1. CuZnVO4 (space group R-3), temperature: 300: r2SCAN+U κ_ph ∥ c (300 K, BTE, r2SCAN with Hubbard U) 0.94 W m⁻¹ K⁻¹
2. BaCu2O4 (space group Cmmm), temperature: 300: r2SCAN+U κ_ph ∥ c (300 K, BTE, r2SCAN with Hubbard U) 2.96 W m⁻¹ K⁻¹